{"formula": "Ir₂CdGa", "sg": "P4/mmm, no. 123", "xc": "DFT-PBEsol", "conventional cell volume (Z = 1) [Å³]": 59.82}
{"formula": "chalcopyrite CuGaSe₂", "sg": "I4̄2d, no. 122", "xc": "DFT-PBEsol", "unit cell volume [Å³]": 344.4, "number of formula units Z": 4, "volume per atom [Å³]": 21.52}